DFT results

Calculations on tetragonal Mg2La3Ag [P4/mmm, #123] with r²SCAN+D3(BJ)-ATM yield a volume of the unit cell (Z = 1) of 177.4 Å³.
With r²SCAN+rVV10, we obtain for orthorhombic GaBN2 [Pmm2, #25] a unit-cell volume of 88.97 Å³ and a number of atoms in the cell of 8.